{"compound": "C21H17NO", "space_group": "Pc", "method": "r2SCAN+rVV10", "unit cell volume [Å³]": 741.6, "number of formula units Z": 2}
{"compound": "Zn4SeS3F4", "space_group": "P1", "method": "PET-MAD-S 1.6+D3(BJ) (machine-learned potential)", "unit cell volume [Å³]": 230.3, "number of atoms in the cell": 12, "volume per atom [Å³]": 19.19}